DFT results

PET-OMat-S+D3(BJ) (machine-learned potential) run on In8Al4P10SbAs (Cm) finished: unit cell volume = 1174 Å³, number of atoms in the cell = 48
r2SCAN+rVV10 run on trigonal KCsSeS (P3m1, trigonal) finished: unit cell volume = 147.7 Å³, number of formula units Z = 1, volume per atom = 36.92 Å³
DFT-r2SCAN run on rhombohedral ZnAu4Sc2Ca (R-3m, rhombohedral) finished: unit cell volume (hexagonal axes) = 474.2 Å³, number of atoms in the cell = 24
LDA+SOC run on MgSnSb2 (R3m) finished: unit cell volume (hexagonal axes, 12 atoms) = 402.5 Å³, volume per atom = 33.54 Å³
DFT-r2SCAN run on tetragonal AlGeTaO6 (P4_2nm, tetragonal) finished: unit cell volume (Z = 2) = 179.3 Å³
DFT-PBEsol run on Ti2IrAl3 (Cmmm) finished: unit cell volume = 179.3 Å³, number of atoms in the cell = 12
DFT-r2SCAN run on orthorhombic CdBa2As2 (Ibam, orthorhombic) finished: unit cell volume = 657.8 Å³, number of atoms in the cell = 20
DFT-r2SCAN run on Ca13Nb3Si8O36 (P1) finished: unit cell volume = 778.8 Å³, number of formula units Z = 1
AM05 run on tetragonal Ag5CsTe3 (P4_2/mnm, tetragonal) finished: unit cell volume (36 atoms) = 962.3 Å³
DFT-PBEsol run on Li2Ga2S3Te (C2) finished: unit cell volume = 348.2 Å³, number of formula units Z = 2
DFT-PBEsol run on orthorhombic PtFeB (Ima2, orthorhombic) finished: unit cell volume = 126.6 Å³, number of formula units Z = 4
PBE0 run on rhombohedral CdCl2 (R-3m, rhombohedral) finished: unit cell volume (hexagonal axes, Z = 3) = 262.2 Å³
PET-OMat-S (machine-learned potential) run on orthorhombic CoMnB2 (Amm2, orthorhombic) finished: unit cell volume = 64.09 Å³, number of atoms in the cell = 8, volume per atom = 8.011 Å³
PET-MAD-S 1.6+D3(BJ) (machine-learned potential) run on triclinic GaSeS (P-1, triclinic) finished: unit cell volume (Z = 2) = 135.5 Å³
DFT-r2SCAN run on CuTaO3 (R-3c) finished: unit cell volume (hexagonal axes, 30 atoms) = 330.0 Å³
GFN1-xTB (tight binding) run on monoclinic SnSi4C5 (Cm, monoclinic) finished: unit cell volume = 233.1 Å³, number of formula units Z = 2, volume per atom = 11.66 Å³
DFT-r2SCAN run on rhombohedral Cu4KTe3Se (R-3m, rhombohedral) finished: unit cell volume (hexagonal axes, Z = 6) = 1505 Å³
DFT-r2SCAN run on monoclinic CdKB3O6 (C2/c, monoclinic) finished: unit cell volume = 1141 Å³, number of atoms in the cell = 88
DFT-PBEsol run on Ba (Im-3m) finished: unit cell volume = 116.1 Å³, number of atoms in the cell = 2
DFT-HSE06 run on hexagonal NaK2As (P6_3/mmc, hexagonal) finished: unit cell volume = 260.9 Å³, number of atoms in the cell = 8, volume per atom = 32.61 Å³
r2SCAN+rVV10 run on monoclinic Sn3Pb5Br16 (Cm, monoclinic) finished: unit cell volume (48 atoms) = 1740 Å³, volume per atom = 36.25 Å³
DFT-HSE06 run on FrNa2LiCu2P2 (C2/m) finished: unit cell volume = 397.4 Å³, number of formula units Z = 2, volume per atom = 24.83 Å³
DFT-PBEsol run on zinc-blende AlP (F-43m) finished: unit cell volume (8 atoms) = 163.4 Å³, volume per atom = 20.43 Å³
DFT-PBE run on monoclinic CoFeMn2Sb4 (P2/m, monoclinic) finished: unit cell volume (8 atoms) = 148.2 Å³, volume per atom = 18.52 Å³
MEAM (force field) run on cubic NiPd (Pm-3m, cubic) finished: unit cell volume (2 atoms) = 26.16 Å³, volume per atom = 13.08 Å³
DFT-r2SCAN run on RaAg2Au4 (Pnnm) finished: unit cell volume (14 atoms) = 313.6 Å³
DFT-PBEsol run on tetragonal YAl2 (I4/mmm, tetragonal) finished: unit cell volume (6 atoms) = 123.2 Å³
DFT-PBEsol run on tetragonal Cu3Ag5 (P4/mmm, tetragonal) (remark: doubtful: two programs disagree under PBEsol) finished: unit cell volume = 117.6 Å³, number of atoms in the cell = 8
SevenNet-l3i5 (machine-learned potential) run on orthorhombic Au2KPSe4 (I222, orthorhombic) finished: unit cell volume = 474.1 Å³, number of atoms in the cell = 16
DFT-r2SCAN run on orthorhombic In2Au3Ba8 (Cmmm, orthorhombic) finished: unit cell volume = 1106 Å³, number of atoms in the cell = 26, volume per atom = 42.54 Å³
DFT-PBEsol run on triclinic WMo3O12 (P1, triclinic) finished: unit cell volume = 216.2 Å³, number of formula units Z = 1, volume per atom = 13.51 Å³
DFT-PBEsol run on tetragonal Mg4SSe3 (I-42m, tetragonal) finished: unit cell volume (16 atoms) = 403.3 Å³